* Al<sub>5</sub>Co<sub>6</sub>W (Cmmm): DFT-r2SCAN minimum Co–Al interatomic distance 2.47 angstrom, minimum W–Co interatomic distance 2.47 angstrom
* Zn<sub>2</sub>Sr<sub>3</sub>Ba (C2/m): DFT-r2SCAN Zn–Zn nearest-neighbor distance 2.59 angstrom, minimum Sr–Zn interatomic distance 3.28 angstrom, minimum Ba–Zn interatomic distance 3.41 angstrom
* Sc<sub>6</sub>P<sub>5</sub>Se (C2/m): DFT-r2SCAN minimum Sc–P interatomic distance 2.60 angstrom, minimum Sc–Se interatomic distance 2.74 angstrom
* CoPtSi4 (R-3m): DFT-r2SCAN minimum Co–Si interatomic distance 2.26 angstrom, minimum Pt–Si interatomic distance 2.45 angstrom
* Al<sub>3</sub>Ir<sub>2</sub>Y (P6/mmm): DFT-r2SCAN minimum Ir–Al interatomic distance 2.56 angstrom, minimum Y–Ir interatomic distance 3.11 angstrom
* BaPdO2 (Cmcm): DFT-r2SCAN minimum Pd–O interatomic distance 2.04 angstrom, minimum Ba–O interatomic distance 2.60 angstrom
* EuO<sub>2</sub>H<sub>2</sub>Cl (P2<sub>1</sub>/m): DFT-r2SCAN minimum O–H interatomic distance 0.97 angstrom, minimum Eu–O interatomic distance 2.37 angstrom, minimum H–Cl interatomic distance 2.51 angstrom
* Sr2La2MgMnO8 (C2/m): r2SCAN+U minimum Mn–O interatomic distance 1.83 angstrom, minimum Mg–O interatomic distance 1.92 angstrom, minimum La–O interatomic distance 2.33 angstrom, minimum Sr–O interatomic distance 2.51 angstrom
* TiPt<sub>2</sub>S<sub>6</sub> (C2/m): r2SCAN+rVV10 minimum Pt–S interatomic distance 2.37 angstrom, minimum Ti–S interatomic distance 2.44 angstrom
* BiGa<sub>3</sub> (Pm-3m): DFT-r2SCAN minimum Ga–Bi interatomic distance 3.17 angstrom, Ga–Ga nearest-neighbor distance 3.17 angstrom
* Ag<sub>2</sub>IrBa<sub>5</sub> (C2/c): DFT-r2SCAN minimum Ba–Ir interatomic distance 3.01 angstrom, minimum Ba–Ag interatomic distance 3.33 angstrom
* CuAl2-type In<sub>2</sub>Ag: DFT-r2SCAN Ag–Ag nearest-neighbor distance 2.83 angstrom, minimum Ag–In interatomic distance 2.97 angstrom
* Sn<sub>2</sub>Rb<sub>2</sub>S<sub>5</sub> (C2/c): r2SCAN+rVV10 minimum Sn–S interatomic distance 2.42 angstrom, minimum Rb–S interatomic distance 3.23 angstrom
* GaMgBa<sub>2</sub> (R3m): r2SCAN+rVV10 minimum Mg–Ga interatomic distance 2.84 angstrom, minimum Ba–Ga interatomic distance 3.52 angstrom, minimum Ba–Mg interatomic distance 3.56 angstrom
* Al<sub>3</sub>RhLa<sub>2</sub> (P6<sub>3</sub>/mmc): DFT-r2SCAN minimum Rh–Al interatomic distance 2.69 angstrom, minimum La–Al interatomic distance 3.23 angstrom
* Yb(IO<sub>3</sub>)<sub>3</sub>·2H<sub>2</sub>O (P-1): r2SCAN+rVV10 minimum H–O interatomic distance 0.97 angstrom, minimum I–O interatomic distance 1.80 angstrom, minimum Yb–O interatomic distance 2.30 angstrom
* MgNa<sub>2</sub>I<sub>2</sub>Br<sub>2</sub> (Cmmm): r2SCAN+rVV10 minimum Mg–Br interatomic distance 2.72 angstrom, minimum Mg–I interatomic distance 2.93 angstrom, minimum Na–Br interatomic distance 2.96 angstrom
* Ir<sub>2</sub>TiHf (P4/mmm): DFT-r2SCAN minimum Hf–Ir interatomic distance 2.78 angstrom, minimum Ti–Ir interatomic distance 2.78 angstrom
* Y2W2O9 (Pbcn): DFT-r2SCAN minimum W–O interatomic distance 1.75 angstrom, minimum Y–O interatomic distance 2.19 angstrom
* RuNbCa (P4/nmm): DFT-r2SCAN minimum Nb–Ru interatomic distance 2.55 angstrom, minimum Ca–Ru interatomic distance 3.33 angstrom
* AlTi<sub>2</sub>C (R-3m): DFT-r2SCAN minimum Ti–C interatomic distance 2.10 angstrom, minimum Ti–Al interatomic distance 2.90 angstrom
* TcTlRbCl<sub>6</sub> (P-31c): r2SCAN+rVV10 minimum Tc–Cl interatomic distance 2.36 angstrom, minimum Tl–Cl interatomic distance 3.17 angstrom, minimum Rb–Cl interatomic distance 3.28 angstrom
* Mn<sub>3</sub>Ta (R-3m): DFT-r2SCAN Mn–Mn nearest-neighbor distance 2.39 angstrom, minimum Ta–Mn interatomic distance 2.80 angstrom
* rhombohedral TaBiBa<sub>2</sub>O<sub>6</sub>: DFT-r2SCAN minimum Ta–O interatomic distance 2.00 angstrom, minimum Bi–O interatomic distance 2.34 angstrom, minimum Ba–O interatomic distance 2.73 angstrom